DFT results

With r2SCAN meta-GGA, we obtain for Y₈Ge₃Se₄S (R3̄m) an electrons per atom (filled shells, Y 4d) of 2.0, an electrons per atom (filled shells, Ge 4s) of 1.3, a band centre from the Fermi level (filled shells, Ge 4s) of -8.44 eV, an electrons per atom (filled shells, Ge 4p) of 3.3, a band centre from the Fermi level (filled shells, Ge 4p) of -1.96 eV and an electrons per atom (filled shells, Se 4p) of 4.7.

With r2SCAN meta-GGA, we obtain for La6CoPd2 (P21/c) an electrons per atom (filled shells, La 5d) of 2.2, a band centre from the Fermi level (filled shells, La 5d) of -1.51 eV, an electrons per atom (filled shells, La 4f) of 0.1, a band centre from the Fermi level (filled shells, La 4f) of -1.57 eV, an electrons per atom (filled shells, Co 3d) of 7.9 and a band centre from the Fermi level (filled shells, Co 3d) of -1.90 eV.

Calculations on Al₃Ag₂IrZrHf₂ (Amm2) with r2SCAN meta-GGA yield an electrons per atom (filled shells, Ag 4d) of 9.6, a band centre from the Fermi level (filled shells, Ag 4d) of -5.79 eV, an electrons per atom (filled shells, Al 3p) of 2.5 and a band centre from the Fermi level (filled shells, Al 3p) of -3.19 eV.

Calculations on Ni₃CoTi₈ (P4/mmm) with r2SCAN meta-GGA yield an electrons per atom (filled shells, Ti 3d) of 3.0, a band centre from the Fermi level (filled shells, Ti 3d) of -1.57 eV, an electrons per atom (filled shells, Co 3d) of 7.8, a band centre from the Fermi level (filled shells, Co 3d) of -2.39 eV, an electrons per atom (filled shells, Ni 3d) of 8.8 and a band centre from the Fermi level (filled shells, Ni 3d) of -2.50 eV.

Calculations on Pd₂HfMg₂ (Cmmm) with r2SCAN meta-GGA yield an electrons per atom (filled shells, Hf 5d) of 3.0, a band centre from the Fermi level (filled shells, Hf 5d) of -3.11 eV, an electrons per atom (filled shells, Pd 4d) of 9.3 and a band centre from the Fermi level (filled shells, Pd 4d) of -3.84 eV.

With r2SCAN meta-GGA, we obtain for Ga₂Sr₃N₄ (C2/c) an electrons per atom (filled shells, Ga 4s) of 0.8, a band centre from the valence band top (filled shells, Ga 4s) of -7.01 eV, an electrons per atom (filled shells, Ga 4p) of 1.1, a band centre from the valence band top (filled shells, Ga 4p) of -2.97 eV, an electrons per atom (filled shells, N 2p) of 4.5 and a band centre from the valence band top (filled shells, N 2p) of -1.69 eV.

Calculations on GaIn₃Zn₄La₂ (P4̄m2) with r2SCAN meta-GGA yield an electrons per atom (filled shells, Ga 4p) of 2.5 and a band centre from the Fermi level (filled shells, Ga 4p) of -2.83 eV.

Calculations on Pd₂MnMg (I4/mmm) with r2SCAN meta-GGA yield an electrons per atom (filled shells, Mn 3d) of 5.4, a band centre from the Fermi level (filled shells, Mn 3d) of -3.64 eV, an electrons per atom (filled shells, Pd 4d) of 9.5 and a band centre from the Fermi level (filled shells, Pd 4d) of -3.59 eV.

With r2SCAN+rVV10, we obtain for RhSr₄ (Cmmm) an electrons per atom (filled shells, Rh 4d) of 9.2 and a band centre from the Fermi level (filled shells, Rh 4d) of -1.66 eV.

Calculations on Ba2Mg2SnSi (P4mm) with r2SCAN meta-GGA yield an electrons per atom (filled shells, Si 3p) of 4.4 and a band centre from the Fermi level (filled shells, Si 3p) of -1.77 eV.

Calculations on ZnCd₂S₃ (Imm2) with r2SCAN meta-GGA yield an electrons per atom (filled shells, Cd 4d) of 10, a band centre from the valence band top (filled shells, Cd 4d) of -7.65 eV, an electrons per atom (filled shells, Zn 3d) of 10, a band centre from the valence band top (filled shells, Zn 3d) of -5.99 eV, an electrons per atom (filled shells, S 3p) of 5.2 and a band centre from the valence band top (filled shells, S 3p) of -2.19 eV.

Calculations on MgIrCuAl (F-43m) with r2SCAN meta-GGA yield an electrons per atom (filled shells, Ir 5d) of 8.5, a band centre from the Fermi level (filled shells, Ir 5d) of -2.97 eV, an electrons per atom (filled shells, Cu 3d) of 9.8, a band centre from the Fermi level (filled shells, Cu 3d) of -3.58 eV, an electrons per atom (filled shells, Al 3p) of 2.7 and a band centre from the Fermi level (filled shells, Al 3p) of -4.11 eV.